r2SCAN meta-GGA run on ZrVSi (P4/nmm) finished: cell volume (Z = 2) = 97.92 Å³, volume per atom = 16.32 Å³
DFT-LDA run on ZrTaNbN₃ (C2/c) finished: cell volume = 258.8 Å³, number of atoms in the cell = 24, volume per atom = 10.78 Å³
r2SCANh run on LiAlTe₂ (I-42d) finished: cell volume (16 atoms) = 480.6 Å³, volume per atom = 30.04 Å³
r2SCAN+rVV10 run on Ba4SbP2 (I-42d) finished: cell volume = 992.6 Å³, number of formula units Z = 4
r2SCAN meta-GGA run on Ni₂Cu (I4/mmm) finished: cell volume (6 atoms) = 64.92 Å³
optB88-vdW run on GeFBr (C2/m) finished: cell volume = 285.8 Å³, number of atoms in the cell = 12
DFT (PBEsol) run on Sn (I-43d) finished: cell volume (12 atoms) = 321.8 Å³
r2SCAN+rVV10 run on CaSbO₂Cl (P2₁/m) finished: cell volume (Z = 2) = 187.1 Å³, volume per atom = 18.71 Å³
PET-MAD-S 1.6 (machine-learned potential) run on SrCuSb (P6₃/mmc) finished: cell volume = 156.5 Å³, number of formula units Z = 2
DFT (PBE) run on HfZr₂N₃ (I4/mmm) finished: cell volume = 143.4 Å³, number of formula units Z = 2, volume per atom = 11.95 Å³
SOGGA11 run on TaCoNi₂Si₅ (Imm2) finished: cell volume (18 atoms) = 259.4 Å³
r2SCAN meta-GGA run on LaMn₂B₆ (Immm) finished: cell volume = 174.1 Å³, number of formula units Z = 2, volume per atom = 9.670 Å³